Compound  Space group  Case  Method  Remark  Result  experiment
ScPd12Bi3  P4/mmm  -  DFT (r2SCAN)  -  interband ε<sub>2</sub> at 0.5 eV 61; interband ε<sub>2</sub> at 0.75 eV 50; interband ε<sub>2</sub> at 1 eV 37; interband ε<sub>2</sub> at 1.25 eV 31; interband ε<sub>2</sub> at 1.5 eV 28; interband ε<sub>2</sub> at 2 eV 34  -
orthorhombic bismuth zinc oxyborate  Pba2, no. 32  -  DFT (r2SCAN)  -  average electron effective mass 0.49 m_0  -
Ag<sub>2</sub>ZnSnS<sub>4</sub>  I-4  -  DFT (r2SCAN)  -  density 4.77 g/cm^3; energy relative to the most stable decomposition products -12 meV atom⁻¹; cohesion energy 3.28 eV per atom  density 4.822 g/cm³ (pirquitasite, calculated from X-ray cell, X-ray diffraction)
KNbS2  P-6m2  -  HSE03  -  calculated minimum direct band gap 1.505 eV  -
MgV(CO<sub>3</sub>)<sub>2</sub>  R-3  -  r2SCAN+U  -  maximum phonon frequency 1573 1/cm; maximum ω<sub>LO</sub>(Γ) 1573 1/cm; centroid of the phonon DOS 592 1/cm; Debye temperature from the mean phonon frequency 1135 K; maximum phonon gap 327 1/cm; ZPE 110.1 meV atom⁻¹  -
MnPtSe4  C2/m  at 600 K  r2SCAN+rVV10  -  cubic anharmonic force as a percentage of the harmonic force at classical thermal displacements 24; percent 4-phonon contribution to τ⁻¹ of heat-carrying phonons 10; coherences' conductivity κ<sub>C</sub> as a percentage of total lattice thermal conductivity 1  -
La2AgSi3  Fmmm  -  DFT (r2SCAN)  -  V/N 22.6 Å^3/atom  -
AgCd2GaTe4  I-42m  -  Boltzmann equation in r2SCAN+rVV10  -  relative coherence contribution to the lattice thermal conductivity at 300 K (BTE, r2SCAN) 4.37 %; r2SCAN Boltzmann-transport lattice thermal conductivity anisotropy (highest/lowest direction) at 300 K 1.03; lowest principal lattice thermal conductivity at 300 K from the phonon Boltzmann equation with r2SCAN force constants 2.02 W/(m·K); average relative linewidth ⟨Γ/ω⟩ at 300 K from the r2SCAN phonon Boltzmann equation 3.02 %; direction-averaged lattice contribution to the thermal conductivity at 300 K from Boltzmann transport theory at the r2SCAN level 2.04 W/(m·K)  -
Ca<sub>2</sub>BiSbO<sub>6</sub>  P2<sub>1</sub>/m  -  DFT (r2SCAN)  -  average electron effective mass 0.61 m_0  -
C<sub>6</sub>H<sub>4</sub>BrNO<sub>3</sub>  P2<sub>1</sub>/c  -  optPBE-vdW  -  calculated minimum direct band gap 1.678 eV  -
LaYNi<sub>2</sub>Ge<sub>4</sub>  Amm2  ε<sub>biax</sub> = +1.5% in the (001) plane, all other strains zero  PET-OMAD-S (machine-learned potential)  -  elastic strain energy 4.862 meV atom⁻¹; mean in-plane normal stress in the tension-positive convention 2.828 GPa  -
CaBi<sub>2</sub>Ta<sub>2</sub>O<sub>9</sub>  Cmc2<sub>1</sub>  -  DFT (r2SCAN)  -  calculated direct band gap with SOC 3.31 eV  -
Ti5AuGa4  P4/mmm  -  DFT (r2SCAN)  -  bulk modulus B 130 GPa  -
Sr<sub>3</sub>CaRh  C2/m  -  DFT (r2SCAN)  -  450 nm reflectance 49 %; 550 nm reflectance 47 %; 633 nm reflectance 54 %; 650 nm reflectance 55 %  -
Fm-3m TaC(100) on P6<sub>3</sub>/mmc Cd(10-10)  -  -  r2SCAN+rVV10  -  work of separation (WoS) 1.19 J m-2; shortest nearest-neighbor distance across the interface 2.45 Å; ΔΦ (TaC relative to Cd) -0.39 eV  -
Cs<sub>2</sub>Ga<sub>3</sub>(As<sub>3</sub>O<sub>10</sub>)(AsO<sub>4</sub>)<sub>2</sub>  C2/c  -  r2SCAN+rVV10  -  magnetic moment per atom 0.00 μ_B/atom  -
largely disordered AlY in contact with a-Al<sub>2</sub>O<sub>3</sub>, with 7 O/nm² at the interface  -  -  r2SCAN with HSE06 band edges  a learned potential made the glass; doubtful  p-type Schottky barrier 5.209 eV  -
Ta<sub>2</sub>Cr<sub>3</sub>B<sub>4</sub>  P2<sub>1</sub>/c  -  DFT (r2SCAN)  -  44 component of the elastic stiffness tensor in Voigt notation 225 GPa; 55 component of the elastic stiffness tensor in Voigt notation 225 GPa; 66 component of the elastic stiffness tensor in Voigt notation 262 GPa; 15 component of the elastic stiffness tensor in Voigt notation -5.8 GPa; 25 component of the elastic stiffness tensor in Voigt notation 10.2 GPa; 35 component of the elastic stiffness tensor in Voigt notation -17.2 GPa  -
Ba3Cu2Sc2O5S2  I4/mmm  -  DFT (r2SCAN)  -  low-frequency dielectric constant 22.0  -
MgHfN<sub>2</sub>  I4<sub>1</sub>/amd  -  RPA@r2SCAN  -  formation enthalpy -1.60 eV per atom  -
K<sub>3</sub>PrTb<sub>2</sub>Se<sub>6</sub>  C2/m  -  hybrid DFT (HSE06)  4f levels left out  calculated smallest direct gap 3.14 eV  -
La<sub>3</sub>BeTiS<sub>7</sub>  P6<sub>3</sub>  -  DFT (r2SCAN)  -  formation energy relative to the convex hull 33 meV atom⁻¹; cohesion energy 5.50 eV per atom; density 4.30 g/cm^3  -
glassy Zr<sub>0.75</sub>Ba<sub>0.25</sub>O<sub>1.75</sub>  -  -  r2SCAN+rVV10  a learned potential made the glass; this method failed its lab check; its conductivities tend to be low  Allen-Feldman thermal conductivity at 100 K 0.392 W/(m·K); Allen-Feldman thermal conductivity at 150 K 0.540 W/(m·K); Allen-Feldman thermal conductivity at 200 K 0.645 W/(m·K); Allen-Feldman thermal conductivity at 250 K 0.717 W/(m·K); Allen-Feldman thermal conductivity at 400 K 0.826 W/(m·K); Allen-Feldman thermal conductivity at 500 K 0.858 W/(m·K)  -
W2MoS4Te2  P3m1  -  r2SCAN+D3(BJ)  doubtful: it includes the strain energy of another functional's geometry  formation enthalpy -0.70 eV per atom  -
KNF<sub>5</sub>  C2/m  -  r2SCAN+rVV10 shifted to the HSE06 gap  -  n (E ∥ a, λ = 589 nm) 1.32; refractive index at 589 nm for light polarized along b 1.40; refractive index n for 589 nm light polarised normal to (001) 1.63  -
Sc2HfZr2Co2  P1  -2% uniaxial strain along [100]  DFT (r2SCAN)  -  mean density of states in a window of roughly ±0.4 eV centred on E<sub>F</sub> 1.070 states/eV per atom; elastic strain energy 2.277 meV atom⁻¹; uniaxial stress σ (positive in tension) -1.953 GPa  -
Na2NpVO6  C2/m  -  r2SCAN+U  -  shortest V–O bond length 1.82 Å; shortest Np–O bond length 2.00 Å; shortest Na–O bond length 2.36 Å  -
α-Zn2V2O7  C2/c  on the lattice of Ni2V2O7  DFT-PBEsol  -  average electron effective mass 2.17 m_0  -
KEuFeH<sub>6</sub>  F-43m  -  DFT (r2SCAN)  -  depth of the other spin channel's band edge below the valence band maximum 1.49 eV; energy separation between the spin-up and spin-down conduction band minima 0.59 eV  -
BiAs<sub>3</sub>Se<sub>6</sub>(010) surface  P2<sub>1</sub>/m  3.8 Å thick film  DFT-PBEsol  -  surface energy σ 0.21 J m-2  -
MnCuAu<sub>2</sub>  Fm-3m  -  DFT (r2SCAN)  -  V/N 15.5 Å^3/atom  -
Ca<sub>6</sub>ZrSe<sub>8</sub>  Fm-3m  -  r2SCAN+rVV10 and r2SCAN  -  electron Fröhlich parameter α<sub>e</sub> 1.88; electron polaron binding energy 61 meV; electron polaron mass 1.1 m_0; hole Fröhlich parameter α<sub>h</sub> 1.90; hole-polaron binding energy E<sub>b</sub> 62 meV; polaron-renormalized hole effective mass 1.4 m_0  -